Simulation summary

crystal & space group & functional & remark & result \\
\hline
scandium niobate (ScNbO$_4$) & Cmmm, #65 & DFT (PBE) & - & volume of the unit cell 144.6 Å³; number of atoms in the cell 12 \\
Sr2CuO2Cl2 & I4/mmm & r2SCANh & - & volume of the unit cell (Z = 2) 246.4 Å³ \\
SnWO5 & I4mm & BLYP & - & volume of the unit cell (Z = 2) 278.7 Å³; volume per atom 19.91 Å³ \\
Ca$_2$MgIn & Fm$\bar{3}$m, #225 & DFT (r2SCAN) & - & volume of the unit cell 464.3 Å³; number of atoms in the cell 16 \\
BaMgSe$_2$O$_6$ & R$\bar{3}$, #148 & hybrid DFT (HSE06) & - & volume of the unit cell (hexagonal axes) 451.0 Å³; number of atoms in the cell 30 \\
Pd3Sn & Pmmn & DFT (PBEsol) & - & volume of the unit cell (Z = 2) 125.4 Å³ \\
Co$_2$Cu & I4/mcm, #140 & DFT (PBEsol) & - & volume of the unit cell 136.0 Å³; number of formula units Z 4; volume per atom 11.33 Å³ \\
Zr$_2$TiGeO$_8$ & Cm, #8 & PET-MAD-S 1.6 (machine-learned potential) & - & volume of the unit cell 316.1 Å³; number of atoms in the cell 24; volume per atom 13.17 Å³ \\
bcc tantalum metal & - & DFT (r2SCAN) & - & volume of the unit cell 36.34 Å³; number of atoms in the cell 2 \\
Zn$_2$SeTe & P$\bar{4}$m2, #115 & DFT-LDA & - & volume of the unit cell 95.95 Å³; number of atoms in the cell 4 \\
La$_3$Pd$_4$Ga$_4$ & Immm, #71 & DFT (r2SCAN) & - & volume of the unit cell (Z = 2) 473.4 Å³ \\
TiWN$_2$ & Pmm2, #25 & DFT (PBEsol) & - & volume of the unit cell (4 atoms) 38.81 Å³; volume per atom 9.703 Å³ \\
Ca$_2$CoO$_4$ & Cmce, #64 & r2SCAN+U & - & volume of the unit cell 316.7 Å³; number of atoms in the cell 28 \\
HfTaPt$_{10}$ & C2/m, #12 & hybrid DFT (HSE06) & - & volume of the unit cell 374.6 Å³; number of formula units Z 2 \\
Ba$_{12}$Cu$_6$Al & Im$\bar{3}$, #204 & DFT (r2SCAN) & - & volume of the unit cell 1502 Å³; number of formula units Z 2 \\
CrP4 & Immm & hybrid DFT (HSE06) & doubtful: it relaxed to a cell whose proportions differ from the given one's by over 8% & volume of the unit cell 212.8 Å³; number of atoms in the cell 10 \\